Calculated properties

Pb5CdSe6 [C2/m, monoclinic]
functional: DFT-r2SCAN
unit cell volume: 681.6 Å³
number of formula units Z: 2

Sc2HfZrCo4In2 [Amm2, orthorhombic]
functional: DFT (LDA)
unit cell volume: 314.5 Å³
number of formula units Z: 2

RbLiRhF6 [P312, trigonal]
functional: DFT-r2SCAN
unit cell volume (9 atoms): 146.2 Å³

NiAg2Cu2Ir2 [Cm, monoclinic]
functional: DFT-HSE06
unit cell volume: 195.2 Å³
number of atoms in the cell: 14

SnSe [I4/m, tetragonal]
functional: DFT-r2SCAN
unit cell volume: 546.7 Å³
number of atoms in the cell: 16

rocksalt YSe
functional: MACE-MPA-0 (machine-learned potential)
unit cell volume (Z = 4): 192.7 Å³
volume per atom: 24.09 Å³

BF3 [R-3c, rhombohedral]
functional: r2SCAN+D4
unit cell volume (hexagonal axes, 24 atoms): 298.3 Å³
volume per atom: 12.43 Å³

4H-SnS2 [P63mc, hexagonal]
functional: PBE+D3(BJ)
unit cell volume: 135.5 Å³
number of atoms in the cell: 6

Zn(NO3)2·2H2O [P21/c, monoclinic]
functional: r2SCAN+rVV10
unit cell volume: 276.9 Å³
number of formula units Z: 2
volume per atom: 9.230 Å³

MoRh [P2/m, monoclinic]
functional: HISS
unit cell volume: 84.55 Å³
number of formula units Z: 3

K4Zn2OS3 [Cm, monoclinic]
functional: DFT-HSE06
unit cell volume (Z = 2): 481.4 Å³

Ba2ZnP2 [Ibam]
functional: r2SCAN+rVV10
unit cell volume: 564.4 Å³
number of atoms in the cell: 20
volume per atom: 28.22 Å³

AcCBr [C2/m]
functional: r2SCAN+D4
unit cell volume (Z = 4): 328.1 Å³

YTeSe2O [P4/nmm, tetragonal]
functional: DFT-r2SCAN
unit cell volume: 223.0 Å³
number of formula units Z: 2

NbIr2Pt [P4/mmm]
functional: AM05
unit cell volume (Z = 1): 59.31 Å³

Cs2Y2S3O [Pm]
functional: DFT-PBEsol
unit cell volume: 207.6 Å³
number of atoms in the cell: 8
volume per atom: 25.94 Å³

Cu2CdSiTeSe3 [Cm, monoclinic]
functional: DFT-r2SCAN
unit cell volume (16 atoms): 379.0 Å³
volume per atom: 23.69 Å³

Rb2MgZnH6 [Fm-3m, cubic]
functional: DFT-PBEsol
unit cell volume (40 atoms): 503.2 Å³
volume per atom: 12.58 Å³

Ti2Ni [I4/mmm, tetragonal]
functional: DFT-HSE06
unit cell volume: 86.28 Å³
number of atoms in the cell: 6
volume per atom: 14.38 Å³

NaGeNO [Pca21, orthorhombic]
functional: DFT-PBE
unit cell volume: 218.4 Å³
number of formula units Z: 4
volume per atom: 13.65 Å³

LuPt2B [P6222]
functional: DFT-r2SCAN
unit cell volume (Z = 3): 189.1 Å³

W3MoO12 [P4/mmm, tetragonal]
functional: DFT-PBEsol
unit cell volume: 220.1 Å³
number of formula units Z: 1

Si4Ge3C [P-43m]
functional: DFT-PBEsol
unit cell volume (8 atoms): 143.4 Å³

Hf2Zr2Zn2In5 [Pm, monoclinic]
functional: DFT-PBEsol
unit cell volume: 220.9 Å³
number of formula units Z: 1
volume per atom: 20.08 Å³

Na3NbS4 [I-43m, cubic]
functional: DFT-PBE
unit cell volume: 374.2 Å³
number of atoms in the cell: 16

PbSbNO2 [Ima2, orthorhombic]
functional: MACE-MPA-0+D3(BJ) (machine-learned potential)
unit cell volume: 285.3 Å³
number of atoms in the cell: 20
volume per atom: 14.27 Å³

Sc2Ge3Te6 [R3m, rhombohedral]
functional: DFT (LDA)
unit cell volume (hexagonal axes, Z = 3): 884.9 Å³
volume per atom: 26.82 Å³

TiSnTe4 [P2/m, monoclinic]
functional: rev-vdW-DF2
unit cell volume (6 atoms): 179.1 Å³

Y2LiSi2 [P4/mbm, tetragonal]
functional: DFT-HSE06
unit cell volume (Z = 2): 213.5 Å³

Pd5CuIn2 [Pbam, orthorhombic]
functional: DFT-r2SCAN
unit cell volume (16 atoms): 250.1 Å³

MnFeTi4O8 [F-43m, cubic]
functional: MACE-MPA-0 (machine-learned potential)
unit cell volume: 653.6 Å³
number of atoms in the cell: 56

ZrIr2Ga [P4/mmm, tetragonal]
functional: MACE-MPA-0 (machine-learned potential)
unit cell volume: 63.71 Å³
number of formula units Z: 1
volume per atom: 15.93 Å³